Computed values

crystal  symmetry  theory  volume [Å³ per atom]
C8H22Br2Si3  C2/c, #15  r2SCAN+rVV10  10.7